Simulation summary

crystal  space group  case  method  longest distance from Pb to its first shell of neighbours [Å]  mean transverse strain [%]
Pb4GeSn3  Cmm2  +1.2% uniaxial strain along [001]  r²SCAN  2.980  -0.418
Hf$_{2}$PbSrO$_{6}$  Imm2  -2% uniaxial strain along [001]  r²SCAN  2.614  0.631